Computed values

| crystal | symmetry | functional | total magnetic moment per atom [μB per atom] |
|---|---|---|---|
| Rb2CaSnPo4 | Cmc21 | r2SCAN+rVV10 | 0.00 |
| PtVMg | #216 | DFT-PBE | 0.00 |
| PbNi6Y12 | #204 | DFT-r2SCAN | 0.09 |
| BiTlK2Cl6 | #7 | r2SCAN+rVV10 | 0.00 |
| ordered Ta0.5Nb0.5S2 | #164 | DFT-r2SCAN | 0.00 |
| CoLaC2 | #9 | DFT-r2SCAN | 0.00 |
| Tl2Sb | #189 | DFT-r2SCAN | 0.00 |
| GaMn3H | #99 | DFT-PBE | 0.00 |